Calculated properties

According to MS-B86bl, FeZn6 [Fm-3m] (spins ferromagnetic) (remark: doubtful: it includes the strain energy of another functional's geometry) has a formation enthalpy of 0.0 eV per atom.